Simulation summary

P-3m1 Ag2F(10-10) on Pnnm FeP2(001)
functional: r2SCAN+rVV10
remark: this method failed a lab check: work of separation
work of separation (WoS): 1.90 J m⁻²

yttrium carbodiimide (C2/m, monoclinic)
functional: DFT (r2SCAN)
direction-averaged coefficient of linear thermal expansion (CLTE) at 300 K: 8.4 ppm/K
linear thermal expansivity α averaged over the range 300–1000 K: 9.3 ppm/K
direction-averaged linear thermal expansivity at 300 K from a full quasi-harmonic calculation: 8.7 ppm/K
average Gruneisen parameter at 300 K: 1.12
thermal pressure coefficient at 300 K: 2.4 MPa/K
zero-point lattice expansion ΔV/V: 0.74 % of volume

PaOBrCl (R3m, rhombohedral)
functional: r2SCAN+rVV10
spin polarization of the current: 100 %

Fm-3m KCl(100) on P42/mnm TiO2(100)
functional: r2SCAN+rVV10 with HSE06 band edges
valence-band edge of KCl above that of TiO2: 0.416 eV
conduction-band edge of KCl above that of TiO2: 3.63 eV

Bi3InTe6 (R3m, rhombohedral)
functional: r2SCAN+rVV10 and r2SCAN
average ion-clamped dielectric constant: 22.35

Sr3Ni2Si3 (Cmcm, orthorhombic)
functional: DFT (r2SCAN)
interband contribution to ε_2 at 0.5 eV: 49
interband contribution to ε_2 at 0.75 eV: 30
interband contribution to ε_2 at 1 eV: 20
interband contribution to ε_2 at 1.25 eV: 16
interband contribution to ε_2 at 1.5 eV: 11
interband contribution to ε_2 at 2 eV: 9.9

BiCuSn3Se5 (P3m1, trigonal)
functional: hybrid DFT (HSE06)
theoretical band-gap energy: 0.11 eV

C15H18Cl2S2 (C2/c)
functional: r2SCAN+rVV10
principal component of the electric field gradient at the sulfur site: 15.5 ×10²¹ V/m²
sulfur electric field gradient (EFG) asymmetry parameter: 0.52
S NQCC (absolute value): 26.1 MHz
highest zero-field quadrupole resonance frequency of the S nuclei: 13.6 MHz
principal component of the electric field gradient at the chlorine site: 33.4 ×10²¹ V/m²
chlorine electric field gradient (EFG) asymmetry parameter: 0.02

Co3Ni (Pmma, orthorhombic)
functional: DFT (r2SCAN)
G: 99 GPa
Young modulus: 260 GPa

Hf3P (I-4, tetragonal), (001) face
functional: DFT (r2SCAN)
E_vac − E_F: 3.86 eV

ordered Cu2ZrSe1.5S1.5 (Cm, monoclinic)
functional: DFT-PBEsol
frequency of the lowest Γ-point optical mode (negative values denote imaginary frequencies): 43.73 cm^-1

strontium hypophosphite (C2/c, monoclinic), hole carriers
functional: r2SCAN + SOC
thermopower at 600 K for a doping level of 1e+18 cm⁻³: 788 μV K⁻¹
thermopower at 600 K for a doping level of 1e+19 cm⁻³: 590 μV K⁻¹
thermopower at 600 K for a doping level of 1e+20 cm⁻³: 392 μV K⁻¹
thermopower at 600 K for a doping level of 1e+21 cm⁻³: 198 μV K⁻¹

Ba3CrO5 (I4/mcm, tetragonal)
functional: r2SCAN+U
m_e* (DOS): 1.3 m₀
effective density of states at the conduction band edge at 300 K: 3.6e+19 per cm³
ΔE to next CB (same spin): 0.74 eV
valence-band hole effective mass: 20 m₀
valence band DOS mass: 19 m₀
N_v at 300 K: 2.1e+21 per cm³

ScMg2Au2Zn2 (R-3m, rhombohedral)
functional: DFT (r2SCAN)
3d orbital population per Sc atom (occupied states): 2.2
occupied Sc 3d band center relative to the Fermi level: -1.98 eV
5d orbital population per Au atom (occupied states): 9.7
occupied Au 5d band center relative to the Fermi level: -5.23 eV
3d orbital population per Zn atom (occupied states): 10
occupied Zn 3d band center relative to the Fermi level: -7.45 eV

ZrAl8C7 (R-3m)
functional: HSE06 + SOC
conductivity-to-relaxation-time ratio (undoped, a direction, 300 K): 0.026 ×10¹⁸ per Ω m s
conductivity-to-relaxation-time ratio (undoped, a direction, 600 K): 1.2 ×10¹⁸ per Ω m s
conductivity-to-relaxation-time ratio (undoped, a direction, 900 K): 5.1 ×10¹⁸ per Ω m s

Rh2O3(II)-type Fe2O3 (Pbcn), (100) surface, 13.8 Å film
functional: hybrid DFT (HSE06)
remark: doubtful: it includes the strain energy of another functional's geometry
surface energy per unit area: 1.08 J m⁻²
observed: Fe2O3 (R-3c): mean surface energy = 1.35 J/m² (300 K)

In2Al (C2/c, monoclinic)
functional: DFT (r2SCAN)
Al NQCC (absolute value): 2.72 MHz
highest zero-field quadrupole resonance frequency of the Al nuclei: 0.815 MHz

LiTl2MnBr5 (Cmc21, orthorhombic)
functional: r2SCAN+U+rVV10
magnitude of the Mn spin magnetic moment with spin-orbit coupling: 4.55 μ_B

Zr2NbTe6 (C2/m), sheet, 2 layers
functional: vdW-DF2
cleavage energy E_cl: 0.25 J m⁻²

Mg4NiZn (Fmmm, orthorhombic), gold-for-zinc substitution (AuZn), 1 out of 4
functional: DFT (r2SCAN)
a-axis lattice constant: 8.997 Å
unit cell dimension b: 8.990 Å
c-axis lattice parameter: 10.96 Å
average distance from the dopant site to its 10 nearest neighbors: 2.778 Å
lattice volume change on a per-atom basis: 0.261 %

BaMn2P2 (I4/mmm, tetragonal), (001) face, outermost layer half a plane of Ba, subsurface P, from the bulk band edges
functional: hybrid DFT (HSE06)
remark: The ionisation energy lies outside the usual range, so it may be wrong
surface IP: 1.44 eV

HfRuZn11 (C2/m, monoclinic)
functional: DFT (r2SCAN)
dip position in the reflection spectrum: 430 nm
R at the reflectance dip: 53 %

Be2Sn2P3As (C2), +1.2% biaxial strain in the (001) plane
functional: hybrid DFT (HSE06)
theoretical min. direct gap: 1.615 eV

C3H10Cl2N2Pt (Pbcm, orthorhombic)
functional: r2SCAN+rVV10
Cl NQCC (absolute value): 32.1 MHz
highest zero-field quadrupole resonance frequency of the Cl nuclei: 16.1 MHz